r²SCAN+DMFT at 600 K with a fixed double counting run on HoFe4B in #191 (remark: 4f levels left out) finished: daylight transmittance of a metal's 10 nm film by DMFT = 22 %, paramagnet's gap in DMFT's optics = 0.0 eV, weight of the conductivity under 0.5 eV by DMFT, as a share of the bands' = 86 %, absorption coefficient at 5000 nm by DMFT = 29.6 per μm, reflectance at 5000 nm by DMFT = 85 %, solar absorptance of a flat surface by DMFT = 35.9 %